Q: What does HSE06 hybrid DFT give for PdP₂ (110) in C2/c, monoclinic (P termination above P and Pd, from the bulk band edges)?
A: The valence band maximum below the vacuum level is 5.62 eV.

Task: estimate the r2SCAN meta-GGA result for Y₃Co₈Zn in R3m, rhombohedral.
Answer: total magnetic moment per atom 0.85 Bohr magnetons per atom

Q: What does HSE06 hybrid DFT give for YMnAu₄ (110) in P4/mmm, tetragonal (5.0 Å thick film)?
A: The calculated band gap Eg is 0.00 eV.

Task: estimate the GGA-PBEsol result for HfCoPdIn in P4/nmm, tetragonal.
Answer: mean atomic volume 15.9 Å^3/atom

Task: estimate the r2SCAN meta-GGA result for Be2BO2(BO3) in Ima2.
Answer: mean atomic volume 8.4 Å^3/atom

Q: What does r2SCAN meta-GGA give for Pd3Cu2Au4 in C2/m?
A: The real relative permittivity (n² − k²) at 633 nm is -8.1 and the ε2 at 633 nm is 16.

Q: What does r2SCAN meta-GGA give for ordered Cd₀.₅Zn₀.₅O in Pmn2₁, orthorhombic?
A: The average Bader charge of Cd is 1.20 e, the average Bader charge of Zn is 1.27 e and the average Bader charge of O is -1.24 e.

Q: What does DFT-LDA give for neutral interstitial vanadium in Zr₃Ti₃V₄Si₆ in Amm2, orthorhombic (periodic cell with 32 atoms)?
A: The D(E) averaged from about 0.4 eV below to about 0.4 eV above EF is 0.645 states/eV per atom.

Task: estimate the isotropic Eliashberg theory in r²SCAN result for CaPdSi3 in I4mm (spin-orbit: if heavy).
Answer: isotropic Migdal–Eliashberg critical temperature 3.2 K

Q: What does GGA-PBEsol give for K₂LiIrH₆ in P3̄m1, trigonal?
A: The calculated band gap Eg is 3.23 eV.

Q: What does r2SCAN meta-GGA give for Rh₄Pt₅Zn in P4/mmm, tetragonal?
A: The mean atomic volume is 14.5 Å^3/atom.

Task: estimate the r2SCAN meta-GGA result for TaVFe in Imma.
Answer: V-projected spin moment magnitude from a calculation with spin-orbit coupling 0.35 μ_B, Fe-projected spin moment magnitude from a calculation with spin-orbit coupling 1.99 μ_B and net spin moment with SOC 1.49 μB per formula unit

Q: What does r2SCAN meta-GGA give for PdGaF₆ in P1̄, triclinic?
A: The total magnetic moment per atom is 0.00 Bohr magnetons per atom.

Task: estimate the r²SCAN, from the Fermi surface result for Ni₃PtAl₄ in P4/mmm, tetragonal.
Answer: average plasma frequency 6.41 eV

Q: What does r²SCAN+U give for Rb₂PuBr₆ in P2₁/c, monoclinic?
A: The Pu-projected spin moment magnitude from a calculation with spin-orbit coupling is 3.83 μ_B.

Task: estimate the r²SCAN+rVV10 and r²SCAN result for SrCa₂P₂ in P3̄m1, trigonal.
Answer: Fröhlich polaron constant α of conduction electrons 1.56, stabilisation energy of the electron polaron 55 meV, electron polaron effective mass 1.0 m₀, Fröhlich polaron coupling constant for holes 2.01, stabilisation energy of the hole polaron 71 meV and effective mass of the hole polaron 1.8 m₀